First-principles data

Ra2InSb2F (space group P42/mcm) | r²SCAN+rVV10 | unit-cell volume 412.9 Å³ | number of atoms in the cell 12
HfZn (space group Pm-3m) | DFT-PBEsol | cell volume V 34.48 Å³ | number of atoms in the cell 2
TaNbTe4 (space group R3m) | rVV10 | unit cell volume (hexagonal axes) 501.6 Å³ | number of atoms in the cell 18 | volume per atom 27.87 Å³
K1 O6 Pb2 Y1 (space group I-42m) | DFT-PBEsol | cell volume 283.5 Å³ | number of formula units Z 2
In1 Pt4 Ti3 (space group Pmma) | DFT-r2SCAN | unit cell volume (Z = 2) 255.4 Å³
Al5 As3 B3 Bi5 (space group R3m) | DFT-r2SCAN | unit cell volume (hexagonal axes, Z = 3) 1180 Å³
Co1 Rh4 Zr5 (space group P4/mmm) | SevenNet-l3i5 (machine-learned potential) | cell volume 176.7 Å³ | number of formula units Z 1
ordered Mg0.5Cd0.5S (space group P-4m2) | DFT (LDA) | volume of the unit cell 182.4 Å³ | number of atoms in the cell 8
Ge1 Ir1 Ti1 (space group P-6m2) | DFT (LDA) | cell volume V 43.21 Å³ | number of formula units Z 1
CdI2-type VTe2 | rev-vdW-DF2 | cell volume (3 atoms) 74.20 Å³
Ag2 Ca8 Ga1 (space group Cm) | DFT-r2SCAN | cell volume 750.2 Å³ | number of atoms in the cell 22
Co2 Li1 P2 Pu1 (space group P-3m1) | DFT-r2SCAN | cell volume V (Z = 1) 81.12 Å³
L12 MnPt3 (space group Pm-3m) | revTPSS | unit cell volume 58.27 Å³ | number of atoms in the cell 4
Si1 Ti1 (space group Cmmm) | RPBE | unit cell volume 59.61 Å³ | number of formula units Z 2
Cu1 F1 P1 Sr1 (space group P4/nmm) | PET-MAD-S 1.6 (machine-learned potential) | cell volume V (8 atoms) 137.3 Å³
NiAsSe (space group P213) | DFT (LDA) | cell volume (Z = 4) 188.9 Å³